formula, space group, functional, states at the Fermi level [per eV per atom]
PdGaSn, Pnma, r²SCAN, 0.34